HSEsol run on CoNiPt₂ (P1̄) (remark: another spin order may be lower) finished: net magnetic moment per f.u. = 3.80 μ_B
DFT-r2SCAN run on RbAgF₆ (R3̄) finished: net magnetic moment per f.u. = 0.00 μ_B
DFT-r2SCAN run on DyFeCo₃Ga (P2/m) (remark: 4f moments left out) finished: net magnetic moment per f.u. = 0.00 μ_B
r2SCAN+U+rVV10 run on Co₉FeO₂₀ (P1̄) finished: net magnetic moment per f.u. = 0.00 μ_B
DFT-HSE06 run on VAu₅As (P4/mmm) (remark: not the ground state) finished: net magnetic moment per f.u. = 3.07 μ_B
DFT-r2SCAN run on rubidium hexafluoroscandate (P2₁/c) finished: net magnetic moment per f.u. = 0.00 μ_B
vdW-DF3-opt2 run on Li₆GeSbSeS (I4mm) finished: net magnetic moment per f.u. = 0.00 μ_B
r2SCAN+rVV10 run on Ru₂AgP₃ (P2₁/m) finished: net magnetic moment per f.u. = 0.00 μ_B
DFT-r2SCAN run on Ti₁₀Nb₂Mo₄N₁₅ (I4/mmm) finished: net magnetic moment per f.u. = 0.00 μ_B
DFT-r2SCAN run on FeCoPt6Ni4 (I4/mmm) (remark: another spin order may be lower) finished: net magnetic moment per f.u. = 10.79 μ_B
r2SCANh run on Fe₂VO₅ (C2/c) (remark: the magnetic order is undecided) finished: net magnetic moment per f.u. = 0.00 μ_B
r2SCAN+rVV10 run on Sn₂TeSe₃ (R3̄m) finished: net magnetic moment per f.u. = 0.00 μ_B